{"formula": "BiPb3AuAg", "sg": "#5", "xc": "r2SCAN meta-GGA", "volume of the unit cell (12 atoms) [Å³]": 316.2}